compound	symmetry	theory	conventional cell volume [Å³]	number of atoms in the cell	volume per atom [Å³]
Ge1 O6 Te1 Zn1	P42nm	r2SCAN+rVV10	185.9	18	10.33